Computed values

crystal & functional & result \\
\hline
WSe$_{2}$ doped to 10^17.1 cm⁻³ with niobium, grown at 600 °C in 10^−3.5 bar of hydrogen with the anion chemical potential a fraction 0.3 of the way from the anion-poor to the anion-rich limit, and subsequently annealed at 425 °C & VASP (PBEsol with hybrid band edges) & log10 of the holes per cm³ 16.77; acceptor level 0.139 eV; log10 of the solubility per cm³ 20.35; supersaturation -1.13 eV \\
WS$_{2}$:Nb ([Nb] = 10^20.7 cm⁻³, growth temperature 1100 °C, anion share 1) & our DFT code (r²SCAN) & log10 of the holes per cm³ 20.70; supersaturation 0.00393 eV \\